DFT results

We ran r2SCAN on PdPtBe<sub>2</sub> in I4/mmm, #139 and found that its unit cell volume is 89.84 Å³ and its number of atoms in the cell is 8.
When Ti<sub>8</sub>Ir in I4/mmm, #139 is calculated with PET-MAD-S 1.6 (machine-learned potential), the unit cell volume is 298.5 Å³ and the number of formula units Z is 2.